Calculated properties

tetragonal Y₅InGe₂ (space group I4/mcm) was studied in DFT (r2SCAN), where its ρλ figure of merit along the worst transport axis equals 51.3 ×10⁻¹⁶ Ω m² and its transport spin polarization Pt equals -26 %.
Within DFT (r2SCAN), orthorhombic VPd₅Pt₂ (space group Pbam) is found to have a ρλ figure of merit along the worst transport axis of 15.3 ×10⁻¹⁶ Ω m² and a transport spin polarization Pt of -1 %.
Within DFT (r2SCAN), hexagonal YbPdTl (space group P6̄2m) is found to have a ρλ figure of merit along the worst transport axis of 20.3 ×10⁻¹⁶ Ω m².
orthorhombic Sr₃Ir₄Si₄ (space group Immm) was studied in DFT (r2SCAN), where its ρλ figure of merit along the worst transport axis equals 50.3 ×10⁻¹⁶ Ω m².
monoclinic La₃GaAl₃ (space group C2/m) was studied in DFT (r2SCAN), where its ρλ figure of merit along the worst transport axis equals 57.9 ×10⁻¹⁶ Ω m² and its transport spin polarization Pt equals 20 %.
orthorhombic Ta₂BC (space group Cmcm) was studied in DFT (r2SCAN), where its ρλ figure of merit along the worst transport axis equals 13.0 ×10⁻¹⁶ Ω m².
monoclinic Ca₂Pd₂In (space group C2/c) was studied in DFT (r2SCAN), where its ρλ figure of merit along the worst transport axis equals 42.6 ×10⁻¹⁶ Ω m².
SrAg2P2 (space group I4/mmm) was studied in DFT (r2SCAN), where its ρλ figure of merit along the worst transport axis equals 54.8 ×10⁻¹⁶ Ω m².
Within DFT (r2SCAN), CuAl (space group C2/m) is found to have a ρλ figure of merit along the worst transport axis of 14.1 ×10⁻¹⁶ Ω m².
Within DFT (r2SCAN), monoclinic Cr₅As (space group C2/m) is found to have a ρλ figure of merit along the worst transport axis of 159 ×10⁻¹⁶ Ω m².
Within DFT (r2SCAN), orthorhombic SrCu₅Al₇ (space group Imm2) is found to have a ρλ figure of merit along the worst transport axis of 18.4 ×10⁻¹⁶ Ω m².
Tl3(SeH)4 (space group P-1) was studied in r²SCAN+rVV10, where its ρλ figure of merit along the worst transport axis equals 860 ×10⁻¹⁶ Ω m².
tetragonal CrPt₂Zn (space group I4/mmm) was studied in DFT (r2SCAN), where its ρλ figure of merit along the worst transport axis equals 24.9 ×10⁻¹⁶ Ω m².
Within DFT (r2SCAN), rhombohedral La₃Ni₇Al₂ (space group R3̄m) is found to have a ρλ figure of merit along the worst transport axis of 27.4 ×10⁻¹⁶ Ω m².
monoclinic La₆Ru₃Ag (space group P2₁/m) was studied in DFT (r2SCAN), where its ρλ figure of merit along the worst transport axis equals 44.1 ×10⁻¹⁶ Ω m².
orthorhombic La₃Mg₄Si₄ (space group Immm) was studied in DFT (r2SCAN), where its ρλ figure of merit along the worst transport axis equals 34.6 ×10⁻¹⁶ Ω m².